Computed values

| Crystal | Symmetry | Case | Theory | 298.15 K entropy [J/(mol K)] | measured |
|---|---|---|---|---|---|
| BiTaTi2 | P4/mmm | - | PBEsol | 138.08 | - |
| CaN2 | I4/mmm | - | PBEsol | 63.27 | - |
| B5N4As | I-4 | - | r²SCAN | 59.33 | - |
| InAlO2 | P63/mmc | - | PBEsol | 73.72 | - |
| InS2Tl | R3m | - | r²SCAN | 161.68 | - |
| Pb2SSe | R-3m | - | PET-OMAD-S (machine-learned potential) | 196.96 | - |
| AlAs2Ga | P3m1 | - | PET-OMAD-S (machine-learned potential) | 125.32 | - |
| L11 PdPt | - | - | r²SCAN | 78.76 | - |
| 2H delafossite AlAuO2 | - | - | PBEsol | 75.76 | - |
| Mo3Ti | P4/mmm | - | r²SCAN | 114.36 | - |
| B2C2Sr | I4/mcm | - | PET-OMAD-S (machine-learned potential) | 64.10 | - |
| VS | P-6m2 | - | r²SCAN | 39.30 | VS (B8, P63/mmc): standard entropy 60.7 J/(mol K) (298 K) |
| MoRh | P-6m2 | - | r²SCAN | 64.30 | - |
| MoNiTi2 | P4/mmm | - | r²SCAN | 123.00 | - |
| Al2AsSb | P3m1 | - | PBEsol | 124.08 | - |
| BO4Ta | I4_1/amd | - | PET-OMAD-S (machine-learned potential) | 71.76 | - |
| Cl4K2Pt | P4/mmm | - | r²SCAN | 270.62 | - |
| PtV | P4/mmm | - | PBEsol | 63.42 | - |
| B2Ta | R-3m | - | r²SCAN | 48.87 | B2Ta (P6/mmm): standard entropy 44.4 J/(mol K) (298 K) |
| hexagonal close-packed Ag | - | - | PET-OMAD-S (machine-learned potential) | 41.67 | Ag (Fm-3m): standard entropy 10.21 cal/(mol K) (298 K, third-law calorimetry) |
| SrAgAs | P63/mmc | - | PBEsol | 127.38 | - |
| BMg3N3 | P4/mmm | - | r²SCAN | 104.09 | - |
| AlAsPTl | R3m | - | r²SCAN | 128.40 | - |
| GaInSb2 | P3m1 | - | PBEsol | 168.48 | - |
| AsB2P | P-4m2 | - | PBEsol | 51.56 | - |
| B2W | R-3m | - | r²SCAN | 41.61 | - |
| anti-NiAs-type NNb | - | under 2.5 GPa | PET-OMAD-S (machine-learned potential) | 31.90 | NNb (phase not stated) at ambient pressure: standard entropy 8.25 cal/(mol K) (298 K) |
| ScYN2 | P4/nmm | - | PET-OMAD-S (machine-learned potential) | 76.16 | - |
| MgAg2Te2 | P-3m1 | - | PET-OMAD-S (machine-learned potential) | 230.55 | - |
| Ga2Ru | I4/mmm | - | PET-OMAD-S (machine-learned potential) | 95.19 | - |
| CaCdO2 | R-3m | - | PET-OMAD-S (machine-learned potential) | 97.36 | - |
| AsB2Bi | P-4m2 | - | PET-OMAD-S (machine-learned potential) | 89.80 | - |